Calculated properties

Zr3Au2In [P4/mmm] by DFT-r2SCAN → cell volume (6 atoms) 121.8 Å³
SnZrS4 [Pmc21] by r²SCAN+D3(BJ) → cell volume (12 atoms) 278.1 Å³, volume per atom 23.18 Å³
AuIrBa2 [R3m] by DFT-PBEsol → cell volume (hexagonal axes) 440.8 Å³, number of formula units Z 3
BiPb2AsO6 [P4/mmm] by DFT-PBEsol → cell volume (10 atoms) 142.7 Å³
AlCuCo [P3m1] by MACE-MPA-0 (machine-learned potential) → cell volume 36.54 Å³, number of formula units Z 1
SnIn2Pd6Sb [Pmm2] by MACE-MPA-0 (machine-learned potential) → cell volume 195.6 Å³, number of atoms in the cell 10
BiRuV [F-43m] by r²SCAN+SOC → cell volume 230.8 Å³, number of formula units Z 4
CdK2RbF5 [Immm] by DFT-r2SCAN → cell volume 339.8 Å³, number of formula units Z 2, volume per atom 18.88 Å³
cubic boron arsenide [F-43m] by DFT-PBE → cell volume 111.9 Å³, number of formula units Z 4
C8H6S2 [P21/c] by r²SCAN+rVV10 → cell volume 363.5 Å³, number of formula units Z 2, volume per atom 11.36 Å³
Ag4CaSrGe2S8 [P222] by DFT-PBEsol → cell volume 342.0 Å³, number of atoms in the cell 16
MgCu2GeSe4 [Pmn21] by DFT-r2SCAN → cell volume (16 atoms) 362.2 Å³
Sn6AuCu [R-3] by DFT-HSE06 → cell volume (hexagonal axes) 586.1 Å³, number of atoms in the cell 24
InKTe2 [I4/mcm] by DFT-PBE → cell volume (16 atoms) 579.2 Å³
MnFr2I2Cl4 [I4/mmm] by DFT-HSE06 (remark: doubtful: the cells may differ in a second way, such as a distortion that only some of them made, so their differences needn't come from the stated change) → cell volume 667.5 Å³, number of formula units Z 2
Al2CaSiS6 [P1] by DFT-r2SCAN → cell volume 230.6 Å³, number of atoms in the cell 10, volume per atom 23.06 Å³
Ti4IrAg [P4/mmm] by DFT-HSE06 → cell volume (6 atoms) 97.58 Å³
ZrSi2O6 [P-31m] by DFT (LDA) → cell volume 83.20 Å³, number of atoms in the cell 9, volume per atom 9.244 Å³
Cr3Si-type PtV3 by DFT-PBE → cell volume 111.4 Å³, number of atoms in the cell 8
Bi2AsTe3 [P-3m1] by rev-vdW-DF2 → cell volume 192.8 Å³, number of formula units Z 1
CrSe [P63/mmc] by WC → cell volume 69.86 Å³, number of atoms in the cell 4
In3Al3As4Sb2 [Cm] by DFT-PBEsol → cell volume (24 atoms) 656.5 Å³
Hf2N2O [Cmc21] by DFT-PBE → cell volume (20 atoms) 406.4 Å³
Ag2RhSiSe5 [C2/m] by r²SCAN+rVV10 → cell volume 1655 Å³, number of formula units Z 8, volume per atom 22.99 Å³